MgAs2O6 in P-31m, p-type carriers by r2SCAN+SOC -> Seebeck coefficient at 300 K (doping 1e+18 per cm³) 805 μV/K, Seebeck coefficient at 300 K (doping 1e+19 per cm³) 607 μV/K, Seebeck coefficient at 300 K (doping 1e+20 per cm³) 409 μV/K, Seebeck coefficient at 300 K (doping 1e+21 per cm³) 213 μV/K
L21 Co2ScGe by DFT (r2SCAN) -> density 7.43 g/cm³, cohesive energy 4.75 eV/atom, states at Fermi level 0.23 per eV per atom
MgTi2O2(PO4)2 in P21/c, Er on Mg's site, in the growth that favours it most by r2SCAN with HSE06 band edges (remark: further charges may be stable) -> formation energy with Fermi level at valence band top (charge +1) -2.06 eV, formation energy with Fermi level at valence band top (charge 0) 1.84 eV
SrP2O6 in P21 by r2SCAN+SOC -> r2SCAN gap with the coupling 6.52 eV [measured: SrP2O6 (amorphous): optical gap 6.8 eV (metaphosphate glass, thin sample, edge at 180 nm, VUV transmission edge)]
BiLuO4 in P21/c, conduction electrons by HSE06+SOC -> highest power factor over relaxation time (300 K) 2.4 ×10¹⁰ W/(m K² s), highest power factor over relaxation time (600 K) 6.5 ×10¹⁰ W/(m K² s), highest power factor over relaxation time (900 K) 11 ×10¹⁰ W/(m K² s)
Cu3Rh2 in R-3m by MACE-MPA-0 (machine-learned potential) (remark: without LO-TO splitting) -> top optical phonon 316 cm⁻¹
Sc2In3Ga3 in Pmmm by DFT (r2SCAN) -> unscreened plasma energy of free electrons 5.96 eV, least unscreened plasma energy over polarisations 5.71 eV, lowest plasmon 13.19 eV, plasmonic quality −ε1/ε2 at 633 nm 0.48, sunlight absorbed by an opaque piece 31 %, daylight through a 10 nm film 15 %
Ga4Cu6Ca in P-6m2 by DFT (r2SCAN) -> states at the Fermi level 0.34 per eV per atom
Al4Au4Ca in P42/nmc by DFT (r2SCAN) -> permittivity at 633 nm (ε1) -11, permittivity at 633 nm (ε2) 20
Bi4ScSe7 in P-3m1 by hybrid DFT (HSE06) -> calculated band gap 0.00 eV
Sn2ZnBaF8 in P-1 by r2SCAN+rVV10 -> bulk modulus 34 GPa
Sn2CoO6 in Pbcn by r2SCAN+U+rVV10 -> net moment 0.00 μB per atom
NbSe3 (niobium triselenide) in P21/m by r2SCAN+D4 -> shear modulus 25 GPa, Young's modulus 62 GPa [measured: Young's modulus 250 GPa (298 K, along chain axis, vibrating reed)]
MnF3 in C2/c by r2SCAN+U -> largest atomic moment 3.31 μB, magnetisation 0.92 T, lead of parallel spins over the best other order 7.9 meV per magnetic atom [measured: ordered moment 4 μB (monoclinic, for Mn, neutron diffraction)]
SnO (tin(II) oxide) in Pmn21, [100], [001] shear strain component = +2.25% by HSE06+D3(BJ) (remark: doubtful) -> hole mass (harmonic mean over directions) 0.662 m_e
IrLi4O4 in C2/m by hybrid DFT (HSE06) -> calculated band gap 2.26 eV
SnIn2ZnP4 in I-42m by DFT (r2SCAN) -> net moment 0.00 μB per atom
Ba3Pt2Zn2As4 in P-3m1 by r2SCAN+rVV10 -> plasma frequency 3.28 eV, rms Fermi velocity 4.36 ×10⁵ m/s, resistivity times mean free path 27.9 ×10⁻¹⁶ Ω m², lowest plasma frequency 0.29 eV, highest plasma frequency 4.02 eV, resistivity times mean free path along best axis 18.8 ×10⁻¹⁶ Ω m²
InMg2CuS4 in I-42m, In vacancy by hybrid DFT (HSE06) (remark: further charges may be stable) -> transition level above valence band (-2/-3) 1.92 eV, transition level below conduction band (-2/-3) 0.49 eV
Al7P3As3Sb in Imm2, neutral P vacancy (site 1 of 3), 28-atom supercell, elemental reference states by r2SCAN+rVV10 (remark: doubtful: it includes the strain energy of another functional's geometry) -> defect formation energy 4.35 eV
AuNa5O3 in C2/m by DFT (r2SCAN) -> energy of formation -1.23 eV per atom
GaZn2PdBa in Imm2 by DFT (r2SCAN) -> volume 21.7 Å³ per atom
(100)-oriented Pd4Fe3 surface in C2/m, terminated by Fe over Pd by DFT (r2SCAN) -> surface energy 1.96 J/m²
Co2Tl3Br8 in P-1 by r2SCAN+U+rVV10 -> magnetisation 0.14 T, spin polarisation at Fermi level 51 %